With r²SCAN+SOC, we obtain for SnZn2HgS4 (P-42m) a ΔHf of -0.52 eV per atom.
Calculations on NaHF2 (I4/mcm) with DFT (r2SCAN) yield an E_above_hull of 18 meV per atom, an E_coh of 3.66 eV per atom and a ρ_calc of 2.70 g/cm^3. Experiment gives NaHF2 (R-3m) a density of 2.14 g/cm³.